ordered HgSe0.5Te0.5 (P-4m2, #115), P-4m2 site ordering, fraction of unlike pairs = 67% / sX-LDA (remark: doubtful: it includes the strain energy of another functional's geometry) / energy relative to the P-4m2 order with 33% unlike pairs: 2.986 meV/atom